Ba2C2Cl [C2/c] by r²SCAN → conventional cell volume (20 atoms) 529.6 Å³, volume per atom 26.48 Å³
RbO3Cl [R3m] by SevenNet-l3i5 (machine-learned potential) (remark: doubtful: it relaxed to a cell whose proportions differ from the given one's by over 8%) → conventional cell volume (hexagonal axes, Z = 3) 289.3 Å³
PbCdSSe [P63mc, no. 186] by SCAN → conventional cell volume 254.6 Å³, number of formula units Z 2, volume per atom 31.82 Å³
Y4Sb3Bi [Cmmm, no. 65] by PBEsol → conventional cell volume (Z = 2) 462.7 Å³
YMn3CoB [P6/mmm, no. 191] by PBE → conventional cell volume (12 atoms) 158.4 Å³
Ge3Se2S4 [P-1, no. 2] by PET-OMAD-S+D3(BJ) (machine-learned potential) → conventional cell volume 171.5 Å³, number of atoms in the cell 9
Cs2WSe4 [Fd-3m, no. 227] by r²SCAN → conventional cell volume 2318 Å³, number of formula units Z 8
D019 Fe3Ga by r²SCAN → conventional cell volume 97.60 Å³, number of atoms in the cell 8